In1 Ru1 Sc2 (P4/mmm, no. 123) was studied in r2SCAN, where its D(EF) equals 0.31 per eV per atom.
Al5 Co4 Ti1 (P4/mmm, no. 123) was studied in r2SCAN, where its D(EF) equals 0.43 per eV per atom.
Within r2SCAN+rVV10, In3Te4 (C2/m) is found to have a D(EF) of 0.23 per eV per atom.
Within r2SCAN, Pd12CuB4 (Im-3) is found to have a D(EF) of 0.42 per eV per atom.
Al3 Mn1 Rh4 (Pmmm, no. 47) was studied in r2SCAN, where its D(EF) equals 0.20 per eV per atom.
LaRuB2 (Cmcm) was studied in r2SCAN, where its D(EF) equals 0.43 per eV per atom.
Within r2SCAN, Pd2Au6Bi (C2/m) is found to have a D(EF) of 0.32 per eV per atom.
Ge1 Ni5 Pt6 (Immm, no. 71) was studied in r2SCAN, where its D(EF) equals 0.92 per eV per atom.
Within r2SCAN, Y3Pt2Al3 (Pnma) is found to have a D(EF) of 0.74 per eV per atom.
Within r2SCAN, Al1 C2 Hf4 P1 (P-6m2, no. 187) is found to have a D(EF) of 0.37 per eV per atom.
Within r2SCAN, Nb2 V2 W1 (Cmcm, no. 63) is found to have a D(EF) of 0.99 per eV per atom.
Within r2SCAN+U, Co1 F6 Tl2 (C2/m, no. 12) is found to have a D(EF) of 0.25 per eV per atom.
Hf3Zr2Pt2 (C2/m) was studied in r2SCAN, where its D(EF) equals 0.78 per eV per atom.
C1 La2 Mo2 Si2 (C2/m, no. 12) was studied in r2SCAN, where its D(EF) equals 0.22 per eV per atom.
Within r2SCAN, Pd4 Si3 Y2 Zn1 (P-4m2, no. 115) is found to have a D(EF) of 0.46 per eV per atom.
Ca1 Pt2 Si4 (Pnma, no. 62) was studied in r2SCAN, where its D(EF) equals 0.095 per eV per atom.
Within r2SCAN+rVV10, Na1 Se4 U1 Zr1 (Imma, no. 74) is found to have a D(EF) of 0.25 per eV per atom.
Ir1 Mg6 Rh2 (P-3m1, no. 164) was studied in r2SCAN, where its D(EF) equals 0.32 per eV per atom.
TaNbMo (I4mm) was studied in r2SCAN, where its D(EF) equals 0.89 per eV per atom.
Within r2SCAN, Mg6PtAg5 (Cmmm) is found to have a D(EF) of 0.30 per eV per atom.
ZrTi2Nb (P4/mmm) was studied in r2SCAN, where its D(EF) equals 0.97 per eV per atom.
B6 Co2 Ir1 Y2 (Cmmm, no. 65) was studied in r2SCAN, where its D(EF) equals 0.38 per eV per atom.
Al8 Dy1 Mn4 (I4/mmm, no. 139) was studied in r2SCAN, where its D(EF) equals 0.30 per eV per atom.
Within r2SCAN, La2Ni3AuSn4 (P-4m2) is found to have a D(EF) of 0.49 per eV per atom.
Within r2SCAN, Ag4Zn3Ga (P4/mmm) is found to have a D(EF) of 0.22 per eV per atom.
In6 La5 Sc1 (Immm, no. 71) was studied in r2SCAN, where its D(EF) equals 0.49 per eV per atom.
Within r2SCAN, Bi1 Mg1 Ru1 (P4/nmm, no. 129) is found to have a D(EF) of 0.60 per eV per atom.
Ag3 Al2 Au4 (C2/m, no. 12) was studied in r2SCAN, where its D(EF) equals 0.23 per eV per atom.
Within r2SCAN, Ca4 Ga2 In5 (P2/m, no. 10) is found to have a D(EF) of 0.49 per eV per atom.
Within r2SCAN, Ti5N2 (C2/c) is found to have a D(EF) of 0.52 per eV per atom.
Within r2SCAN, Co2In2Ga (Immm) is found to have a D(EF) of 0.34 per eV per atom.
B1 Bi1 Sc3 (Cmmm, no. 65) was studied in r2SCAN, where its D(EF) equals 0.47 per eV per atom.